Calculated properties

Sn2Ni3Cu (space group Immm); DFT (PBE); cell volume V (12 atoms) 178.7 Å³
Sn (space group I4/mmm); GFN1-xTB (tight binding); unit cell volume (8 atoms) 289.8 Å³; volume per atom 36.22 Å³
PtWHf2 (space group P4/mmm); DFT (PBEsol); volume of the conventional unit cell 70.94 Å³; number of atoms in the cell 4; volume per atom 17.74 Å³
AuNb (space group P4/nmm); DFT (PBEsol); cell volume (Z = 2) 68.74 Å³; volume per atom 17.19 Å³
PtPd2Te3Se3 (space group R3); WC; cell volume (hexagonal axes, 27 atoms) 582.9 Å³; volume per atom 21.59 Å³
Zn3NiY4 (space group P4/mmm); r2SCAN meta-GGA; unit cell volume (Z = 1) 173.6 Å³
Al5Pd2Ba (space group Immm); DFT (PBEsol); conventional cell volume (16 atoms) 310.6 Å³
Bi2In2PdAg (space group F222); r2SCAN meta-GGA; unit cell volume 566.8 Å³; number of atoms in the cell 24
Cs2Cd2Te3 (space group P41212); r2SCAN+rVV10; unit cell volume (Z = 4) 1154 Å³
Zn6GeSi2Se12 (space group I-42m); r2SCAN meta-GGA; unit cell volume (42 atoms) 1016 Å³
LiSO3Br (space group C2/m); r2SCAN+rVV10; cell volume (Z = 4) 408.0 Å³; volume per atom 17.00 Å³
MgO10 (space group P4/mmm); vdW-DF-C09; unit-cell volume (Z = 1) 116.2 Å³
BiAgCs2I6 (space group Fm-3m); r2SCAN+rVV10; volume of the conventional unit cell 1734 Å³; number of atoms in the cell 40
Ba2Sb2Te5 (space group P2_12_12_1); HSEsol; cell volume V 1275 Å³; number of formula units Z 4; volume per atom 35.42 Å³
ZnLa2MnO6 (space group R-3); HSE06 hybrid DFT; unit cell volume (hexagonal axes, 30 atoms) 352.5 Å³; volume per atom 11.75 Å³
ZnSiAs2 (space group R3m); HSE06 hybrid DFT; cell volume (hexagonal axes) 264.1 Å³; number of formula units Z 3
Ba4SbCl5 (space group Immm); r2SCAN meta-GGA; unit cell volume 766.2 Å³; number of atoms in the cell 20; volume per atom 38.31 Å³
Na2Sb2Ni2O7 (space group C2/m); PBE+U; unit cell volume 464.4 Å³; number of formula units Z 2
HfS2Cl2 (space group C2/m); r2SCAN+rVV10; unit cell volume (20 atoms) 458.4 Å³
SnCu2KF8 (space group P-1); r2SCAN meta-GGA; volume of the unit cell (Z = 1) 179.0 Å³
MgBe2Se3 (space group Cmc21); r2SCAN+rVV10; unit cell volume (24 atoms) 472.6 Å³; volume per atom 19.69 Å³
ZnMgSSe (space group P-4m2); r2SCAN+D4; volume of the unit cell 180.0 Å³; number of formula units Z 2
PbNi2Ti (space group Fm-3m); optB88-vdW; volume of the conventional unit cell (Z = 4) 240.1 Å³
InAl2As3 (space group Cm); r2SCAN meta-GGA; conventional cell volume (Z = 2) 294.4 Å³
SnPt4Sr2GeSi2 (space group P-4m2); DFT (PBEsol); conventional cell volume (10 atoms) 194.0 Å³
SnZrDy (space group P4/nmm); r2SCAN meta-GGA; cell volume V 156.9 Å³; number of formula units Z 2
VOSe (space group Cmmm); DFT (PBEsol); volume of the unit cell 166.9 Å³; number of atoms in the cell 12
ErFeO3 (space group Pnma); RPBE; cell volume 231.6 Å³; number of atoms in the cell 20
Lu3SeSF5 (space group P6_3mc); r2SCAN+rVV10; volume of the conventional unit cell (Z = 2) 283.4 Å³
ZrSe5 (space group Cmcm); r2SCAN+D3(BJ); unit cell volume 630.0 Å³; number of atoms in the cell 24
ordered Ga0.25Al0.75N (space group Pmn2_1); DFT (PBEsol); volume of the conventional unit cell (16 atoms) 171.0 Å³; volume per atom 10.69 Å³
Ir2CaBaSi2 (space group P4mm); r2SCAN+rVV10; cell volume V 140.9 Å³; number of formula units Z 1; volume per atom 23.48 Å³